DFT results

Task: estimate the DFT (r2SCAN) result for Sc2Co17 (space group R-3m).
Answer: energy above hull 14 meV/atom, cohesive energy 4.73 eV/atom, states at Fermi level 0.84 per eV per atom, unenhanced Sommerfeld coefficient 37.6 mJ/(mol K²) and density 7.91 g/cm³

Task: estimate the DFT (r2SCAN) result for Mn2 Pd9 Sb1 (space group P4/mmm).
Answer: energy above hull 13 meV/atom, cohesive energy 4.20 eV/atom, states at Fermi level 0.64 per eV per atom, unenhanced Sommerfeld coefficient 18.1 mJ/(mol K²), density 10.75 g/cm³ and formation energy with spin-orbit coupling -0.368 eV/atom

Q: What does DFT (r2SCAN) give for Fe2 Pt1 Rh1 (space group P4/mmm)?
A: The energy above hull is 13 meV/atom, the cohesive energy is 5.39 eV/atom, the states at Fermi level is 0.50 per eV per atom, the unenhanced Sommerfeld coefficient is 4.76 mJ/(mol K²), the density is 12.57 g/cm³ and the formation energy with spin-orbit coupling is -0.269 eV/atom.

Q: What does DFT (r2SCAN) give for Yb3Ge8 (space group P-1)?
A: The energy above hull is 17 meV/atom, the cohesive energy is 3.84 eV/atom, the states at Fermi level is 0.64 per eV per atom, the unenhanced Sommerfeld coefficient is 16.6 mJ/(mol K²), the density is 7.82 g/cm³ and the formation energy with spin-orbit coupling is -0.472 eV/atom.

Q: What does DFT (r2SCAN) give for Pd12 Sc1 Y3 (space group P4/mmm)?
A: The energy above hull is 3 meV/atom, the cohesive energy is 4.98 eV/atom, the states at Fermi level is 0.40 per eV per atom, the unenhanced Sommerfeld coefficient is 15.2 mJ/(mol K²) and the density is 9.81 g/cm³.

Task: estimate the DFT (r2SCAN) result for Nb4FeSi (space group P4/mcc).
Answer: energy above hull 79 meV/atom, cohesive energy 6.10 eV/atom, states at Fermi level 0.91 per eV per atom, unenhanced Sommerfeld coefficient 12.84 mJ/(mol K²) and density 7.79 g/cm³

Task: estimate the DFT (r2SCAN) result for Ag2 La8 Pt1 (space group C2/m).
Answer: energy above hull 35 meV/atom, cohesive energy 4.22 eV/atom, states at Fermi level 0.81 per eV per atom, unenhanced Sommerfeld coefficient 21.0 mJ/(mol K²), density 7.36 g/cm³ and formation energy with spin-orbit coupling -0.315 eV/atom

Q: What does DFT (r2SCAN) give for CaMgCu2 (space group Pnma)?
A: The energy above hull is 52 meV/atom, the cohesive energy is 2.97 eV/atom, the states at Fermi level is 0.39 per eV per atom, the unenhanced Sommerfeld coefficient is 3.72 mJ/(mol K²) and the density is 4.13 g/cm³.

Task: estimate the DFT (r2SCAN) result for Np1 S3 Ti1 (space group Pnma).
Answer: energy above hull 31 meV/atom, cohesive energy 5.46 eV/atom, states at Fermi level 0.27 per eV per atom, unenhanced Sommerfeld coefficient 3.15 mJ/(mol K²), density 6.55 g/cm³ and formation energy with spin-orbit coupling -1.839 eV/atom

Task: estimate the DFT (r2SCAN) result for Au4 Cu5 (space group P1̄).
Answer: energy above hull 40 meV/atom, cohesive energy 3.70 eV/atom, states at Fermi level 0.28 per eV per atom, unenhanced Sommerfeld coefficient 6.03 mJ/(mol K²), density 14.21 g/cm³ and formation energy with spin-orbit coupling -0.024 eV/atom

Q: What does r²SCAN+U give for Mg2 Ni9 O13 (space group C2/m)?
A: The energy above hull is 85 meV/atom, the states at Fermi level is 0.33 per eV per atom, the unenhanced Sommerfeld coefficient is 18.5 mJ/(mol K²) and the density is 5.90 g/cm³.

Q: What does DFT (r2SCAN) give for LaNiIn (space group Pnma)?
A: The energy above hull is 46 meV/atom, the cohesive energy is 4.16 eV/atom, the states at Fermi level is 0.39 per eV per atom, the unenhanced Sommerfeld coefficient is 2.73 mJ/(mol K²) and the density is 7.78 g/cm³.